At the r2SCAN level, La2Ni3PdSn4 (P-4m2) shows an absorption cross section per particle volume (C_abs/V) for a small sphere immersed in water, 400 to 700 nm of 20 μm²/μm³ and an absorption cross section per particle volume (C_abs/V) for a small sphere immersed in water, 700 to 1350 nm of 8.0 μm²/μm³.
At the r²SCAN+rVV10 level, BaLaAgTe3 (P21/m) shows an occupied La 4f band centre relative to the VBM of -1.19 eV, a Te 5s electron count per atom (filled states) of 1.8, an occupied Te 5s band centre relative to the VBM of -10.35 eV, a Te 5p electron count per atom (filled states) of 4.9 and an occupied Te 5p band centre relative to the VBM of -1.87 eV.
According to r²SCAN with HSE06 band edges, a N-for-O substitution (NO) in SbO(AsO4) (P212121) (4a site (0.19, 0.02, 0.81), most favorable growth conditions for the defect) (remark: further charges may be stable) has a midgap formation energy of 4.01 eV.
At the SevenNet-l3i5 (machine-learned potential) level, Ag2In2SeS3 (C2) (+1.5% biaxial strain in the (001) plane) shows an average volume per atom of 26.5 Å^3/atom.
According to r2SCAN, Sc5HfPd4 (P4/mmm) has a bandwidth of hyperbolic dispersion of 0.00 eV and an average interband ε₂ between 800 and 2500 nm of 34.
According to r2SCAN, Ca6Se3O2 (C2/m) (ε_biax = +1% in the (001) plane) has a lowest q = 0 optical phonon frequency ν_opt (minus sign if imaginary) of 51.47 cm-1.
At the r2SCAN level, the (100) face of Li4Tc2ON4 (Pmma) shows a γ_surf of 0.85 J/m2.
At the r2SCAN level, Li3DySb2 (P-3m1) (remark: 4f levels left out) shows a theoretical E_gap of 0.00 eV.
At the PET-OMat-S (machine-learned potential) level, VCo2Zn (P4/mmm) (+3% shear strain between [110] and [001]) shows an energy relative to the unstrained structure of 2.964 meV/atom and a τ of 2.663 GPa.
According to r2SCAN, NiCN2 (R-3m) (ε_biax = -4.5% in the (0001) plane) has a net spin moment of 0.00 μ_B/atom.
At the revPBE level, Ba3V2O8 (R-3m) shows a top Γ-point phonon frequency ν_max with the long-range dipole-dipole (LO-TO) correction of 891 cm-1.
According to r2SCAN, BaAl11 (I41/amd) has a stiffness coefficient c11 of 109 GPa, a stiffness coefficient c12 of 55.1 GPa, a stiffness coefficient c13 of 46.5 GPa, a stiffness coefficient c33 of 117 GPa, a stiffness coefficient c44 of 28.0 GPa and a stiffness coefficient c66 of 36.3 GPa.
According to r2SCAN, Mg2Rh2PdZn5 (P4/mbm) has an imaginary part of the interband dielectric function at 0.5 eV of 75, an imaginary part of the interband dielectric function at 0.75 eV of 57, an imaginary part of the interband dielectric function at 1 eV of 28, an imaginary part of the interband dielectric function at 1.25 eV of 20, an imaginary part of the interband dielectric function at 1.5 eV of 22 and an imaginary part of the interband dielectric function at 2 eV of 14.
At the r²SCAN+rVV10 level, Ta0.79Si0.12La0.09O2.35 glass (remark: a learned potential made the glass) shows a site-averaged La Born charge of 4.38 e, a site-averaged O Born charge of -2.41 e, a site-averaged Si Born charge of 3.93 e and a site-averaged Ta Born charge of 6.04 e.
At the HSE06 level, the (101) face of CdO (I4/m) (10.4-Å-thick slab) shows an avg. NN distance rNN of 2.080 angstrom, a film thickness measured between the outermost atomic centers of 8.738 angstrom and a minimum interatomic distance of 2.020 angstrom.
At the r2SCAN level, 24R-SiC (remark: One structure of this formula that might lie lower, SiC (a second form in space group R3m, with 98 atoms in its primitive cell), went uncalculated, so the energy above the hull may be too low) shows an E above hull of 0.0 meV/atom.